Computed values

With PBEsol+DMFT, we obtain for PdAl2Br4Cl2 (space group #139) an electronic specific heat coefficient of 8.424 mJ/(mol K²).
Calculations on PdO2 (space group R-3m) with r²SCAN+rVV10 yield a heat capacity at constant volume (50 K) of 5.4 J/(mol K), a heat capacity at constant volume (100 K) of 15.0 J/(mol K), a heat capacity at constant volume (200 K) of 37.2 J/(mol K), a heat capacity at constant volume (298 K) of 52.2 J/(mol K), a heat capacity at constant volume (600 K) of 67.8 J/(mol K) and a heat capacity at constant volume (1000 K) of 72.3 J/(mol K).
Calculations on MgZn6Ga6 (space group #71) with r2SCAN yield an energy above the ground-state hull of 97 meV atom⁻¹, an atomisation energy per atom of 2.07 eV atom⁻¹, a DOS at EF of 0.28 per eV per atom, a γ_band of 8.7 mJ/(mol K²) and a crystal density of 6.44 g/cm³.
Calculations on La8SbAs3Te4 (space group #166) with r²SCAN+rVV10 yield an energy above the ground-state hull of 9 meV atom⁻¹, an atomisation energy per atom of 5.34 eV atom⁻¹, a DOS at EF of 0.42 per eV per atom, a γ_band of 15.7 mJ/(mol K²), a crystal density of 6.34 g/cm³ and a formation energy with SOC of -1.850 eV atom⁻¹.
With PBEsol+DMFT, we obtain for TaMoAsP (space group #44) (ε_[100] = +1.5%, uniaxial) an electronic specific heat coefficient of 3.660 mJ/(mol K²).
Calculations on BaMgPt2Ga2 (space group #164) with r2SCAN yield an energy above the ground-state hull of 0.0 meV atom⁻¹, an atomisation energy per atom of 4.33 eV atom⁻¹, a DOS at EF of 0.44 per eV per atom, a γ_band of 6.18 mJ/(mol K²), a crystal density of 8.90 g/cm³ and a formation energy with SOC of -0.849 eV atom⁻¹.
Calculations on amorphous Ta67La33 oxide with r²SCAN+rVV10 (remark: a learned potential made the glass) yield a vibrational entropy at 300 K of 2.66 k_B per atom and a zero point energy EZP of 66.5 meV atom⁻¹.
With r2SCAN, we obtain for HfNbNi2Si4 (space group #99) an energy above the ground-state hull of 82 meV atom⁻¹, an atomisation energy per atom of 5.70 eV atom⁻¹, a DOS at EF of 0.32 per eV per atom, a γ_band of 6.00 mJ/(mol K²), a crystal density of 7.30 g/cm³ and a formation energy with SOC of -0.602 eV atom⁻¹.